| formula | space group | case | theory | result |
|---|---|---|---|---|
| ordered Si0.125Ge0.875 | Pmm2 | under biaxial strain of +2% in the (100) plane | DFT-r2SCAN | ΔE vs. the undeformed cell 9.769 meV/atom; avg. in-plane stress (+ = tension) 3.401 GPa |
| graphite (carbon) | P6_3/mmc | [1-100], [11-20] shear strain component = +4.5% | rev-vdW-DF2 | ΔE vs. the undeformed cell 22.84 meV/atom; shear stress τ 19.29 GPa |
| aluminum | Fm-3m | uniaxial strain ∥ [001]: +2%, transverse dimensions constant | MEAM (force field) | ΔE vs. the undeformed cell 2.266 meV/atom; longitudinal stress in uniaxial tension (+) or compression (−) 2.147 GPa |
| GaAl2N3 | I4/mmm | +3% uniaxial strain along [100] | revTPSS | ΔE vs. the undeformed cell 10.69 meV/atom; longitudinal stress in uniaxial tension (+) or compression (−) 12.86 GPa |
| barium nitride hydride | R-3m | under biaxial strain of +1% in the (0001) plane | PET-OMat-S (machine-learned potential) | ΔE vs. the undeformed cell 1.201 meV/atom; avg. in-plane stress (+ = tension) 0.771 GPa |
| zinc oxide | F-43m | under biaxial strain of +2.25% in the (001) plane, other dimensions fixed | optB88-vdW | ΔE vs. the undeformed cell 9.559 meV/atom; avg. in-plane stress (+ = tension) 5.374 GPa |
| gallium-I | - | uniaxial strain ε = -1% along [100] | PET-OMAD-S (machine-learned potential) | ΔE vs. the undeformed cell 0.259 meV/atom; longitudinal stress in uniaxial tension (+) or compression (−) -0.425 GPa |
| ordered Mg0.5Hg0.5Se | P3m1 | uniaxial strain ε = -0.75% along [1-100] | PW91 | ΔE vs. the undeformed cell 0.214 meV/atom; longitudinal stress in uniaxial tension (+) or compression (−) -0.300 GPa |
| ordered Sn0.1Ge0.2Si0.7 | R3m | under biaxial strain of +1.5% in the (0001) plane | PET-MAD-S 1.6 (machine-learned potential) | ΔE vs. the undeformed cell 4.985 meV/atom; avg. in-plane stress (+ = tension) 2.401 GPa |
| CrNbSe4 | - | isolated sheet, isotropic in-plane strain of +1.2% | MACE-MPA-0 (machine-learned potential) | ΔE vs. the undeformed cell 1.386 meV/atom; average in-plane stress (tensile positive) 0.492 N/m |
| Mg3NF3 | Pm-3m | under biaxial strain of +2.4% in the (111) plane, other dimensions fixed | DFT (LDA) | ΔE vs. the undeformed cell 10.46 meV/atom; avg. in-plane stress (+ = tension) 6.724 GPa |
| gold(I) sulfide | Pn-3m | under biaxial strain of -1% in the (001) plane | PBEsol+D3 | ΔE vs. the undeformed cell 0.122 meV/atom; avg. in-plane stress (+ = tension) -0.076 GPa |